Computed values

r2SCAN predicts that tetragonal Al5RhSr in P4/mmm, tetragonal has an energy above the convex hull of 172 meV/atom, an E_coh of 3.99 eV/atom, a DOS at E_F of 0.29 per eV per atom, a bare Sommerfeld coefficient of 4.76 mJ/(mol K²) and a mass per unit volume of 4.00 g/cm³. PBEsol+DMFT predicts that a sheet of VSn4Se10 in C2/m (2 layers) (remark: doubtful: the cells may differ in a second way, such as a distortion that only some of them made, so their differences needn't come from the stated change) has an electronic specific heat coefficient C_el/T of 17.49 mJ/(mol K²). r2SCAN predicts that monoclinic LiS3SbSr in P21/c, monoclinic has a C_v(50 K) of 42.6 J/(mol K), a C_v(100 K) of 88.2 J/(mol K), a C_v(200 K) of 127.2 J/(mol K), a C_v(298 K) of 138.6 J/(mol K), a C_v(600 K) of 147.0 J/(mol K) and a C_v(1000 K) of 148.8 J/(mol K). r2SCAN+U predicts that RbNa7Co2O6 in C2/m has a C_v(50 K) of 78 J/(mol K), a C_v(100 K) of 189 J/(mol K), a C_v(200 K) of 301 J/(mol K), a C_v(298 K) of 346 J/(mol K), a C_v(600 K) of 384 J/(mol K) and a C_v(1000 K) of 394 J/(mol K). PBEsol+DMFT predicts that tetragonal GaGeRh2Y in P4/nmm, tetragonal has an electronic specific heat coefficient C_el/T of 7.540 mJ/(mol K²). r2SCAN predicts that Y2FeAgC in P4/mmm has an energy above the convex hull of 0.0 meV/atom, an E_coh of 5.02 eV/atom, a DOS at E_F of 0.39 per eV per atom, a bare Sommerfeld coefficient of 4.60 mJ/(mol K²) and a mass per unit volume of 6.26 g/cm³. r2SCAN+rVV10 predicts that a-TiO2–PbO (59 mol% TiO2, 41 mol% PbO) (remark: a learned potential made the glass) has a vibrational contribution to the entropy at 300 K of 2.85 k_B per atom and a zero-point energy (ZPE) of 62.6 meV/atom. r2SCAN gives V2Ni in Fmmm an energy above the convex hull of 46 meV/atom, an E_coh of 4.80 eV/atom, a DOS at E_F of 0.93 per eV per atom, a bare Sommerfeld coefficient of 6.54 mJ/(mol K²) and a mass per unit volume of 7.33 g/cm³. r2SCAN predicts that orthorhombic Ba8Pd3Rh in C222, orthorhombic has an energy above the convex hull of 10 meV/atom, an E_coh of 3.23 eV/atom, a DOS at E_F of 0.59 per eV per atom, a bare Sommerfeld coefficient of 16.8 mJ/(mol K²) and a mass per unit volume of 4.66 g/cm³. r2SCAN predicts that tetragonal AgAl4Pt3Sr2 in P-4m2, tetragonal has an energy above the convex hull of 42 meV/atom, an E_coh of 4.66 eV/atom, a DOS at E_F of 0.52 per eV per atom, a bare Sommerfeld coefficient of 12.2 mJ/(mol K²), a mass per unit volume of 8.03 g/cm³ and a formation energy E_f calculated with spin–orbit coupling (SOC) of -0.859 eV/atom. PBEsol+DMFT predicts that orthorhombic Al6TiW2 in C222, orthorhombic has an electronic specific heat coefficient C_el/T of 18.963 mJ/(mol K²). r2SCAN predicts that trigonal InPt2Se3 in P-3m1, trigonal has an energy above the convex hull of 13 meV/atom, an E_coh of 4.07 eV/atom, a DOS at E_F of 0.23 per eV per atom, a bare Sommerfeld coefficient of 3.30 mJ/(mol K²), a mass per unit volume of 9.47 g/cm³ and a formation energy E_f calculated with spin–orbit coupling (SOC) of -0.500 eV/atom. r2SCAN gives tetragonal NV8 in P42/mnm, tetragonal a C_v(50 K) of 21.6 J/(mol K), a C_v(100 K) of 90.0 J/(mol K), a C_v(200 K) of 164.7 J/(mol K), a C_v(298 K) of 191.7 J/(mol K), a C_v(600 K) of 215.1 J/(mol K) and a C_v(1000 K) of 221.4 J/(mol K). PBEsol gives tetragonal BaP2Rh2 in I4/mmm, tetragonal a lowest ω_opt(Γ) (< 0 if imaginary) of 84.09 cm^-1, an isotropically averaged linear thermal expansion coefficient (TEC) at 300 K of 10.91 ×10⁻⁶ K⁻¹, a heat-capacity-weighted average of the mode Grüneisen parameters at 300 K of 1.529, an isobaric heat capacity C_p at T = 300 K of 117.45 J/(mol K) and an entropy at 298.15 K of 157.80 J/(mol K). r2SCAN predicts that monoclinic PSc6Se2Te3 in C2/m, monoclinic has an energy above the convex hull of 20 meV/atom, an E_coh of 4.88 eV/atom, a DOS at E_F of 0.52 per eV per atom, a bare Sommerfeld coefficient of 14.9 mJ/(mol K²), a mass per unit volume of 5.15 g/cm³ and a formation energy E_f calculated with spin–orbit coupling (SOC) of -1.587 eV/atom. r2SCAN predicts that the compound Cu4Al has a volumetric change from elements to compound of -1.20 %, a formation energy (E_form) of -60.0 kJ/mol, a formation energy relative to competing phases of 18.0 kJ/mol, a Young's modulus (Y) of 146 GPa, a B of 145 GPa and a shear modulus G of 55 GPa.